Calculated properties

Calculations on MgNiCo5O12 (P1) with r²SCAN+U+rVV10 yield a lattice strain on going from bulk to free-standing monolayer of 0.0 %, an interlayer spacing in the crystal of 9.20 Å and a shortest interlayer contact of 2.93 Å.
With r²SCAN+rVV10, we obtain for Ta2WSeS5 (Cm) a lattice strain on going from bulk to free-standing monolayer of 0.0 %, an interlayer spacing in the crystal of 6.18 Å and a shortest interlayer contact of 3.50 Å.